Simulation summary

Crystal	Symmetry	Case	Theory	Remark	Result
cubic nickel diarsenide	-	(100) facet, nonmagnetic calculation	r2SCAN	-	surface energy 0.8 J/m2
AgGaSeS	I212121	-	r2SCAN+SOC	The undoped crystal's own electrons and holes change the coefficient by 10 μV/K or more up to 10¹⁸ per cm³ at 900 K, and the second set's often at heavier doping and lower temperature too. Those values hang on the gap, and on giving electrons and holes the same relaxation time. r2SCAN usually makes a gap too narrow. HSE06 gives these bands a gap of 1.83 eV	undoped conductivity over relaxation time (a, 900 K) 0.0041 ×10¹⁸ per Ω m s; undoped conductivity over relaxation time (b, 900 K) 0.0039 ×10¹⁸ per Ω m s; undoped conductivity over relaxation time (c, 900 K) 0.0041 ×10¹⁸ per Ω m s
monoclinic Mg2Ga5	No. 12	-	r2SCAN	-	shear modulus 14.1 GPa; Young's modulus 39.1 GPa; Poisson ratio 0.39; density 5.22 g/cm³; hydrostatic bulk modulus 57.1 GPa; universal anisotropy index 0.56
orthorhombic Al3GaSb2Bi2	No. 42	-	PBEsol	doubtful: the gap is so narrow that the bands may be crossed or inverted	theoretical band gap 0.1 eV